Simulation summary

DFT-r2SCAN predicts that Fe2Cu2Sr3O5S2 [I4/mmm] has an average volume per atom of 14 Å³ per atom.

r2SCAN+rVV10 gives Rb4PaNp3Te8 [R-3m] an average volume per atom of 38 Å³ per atom.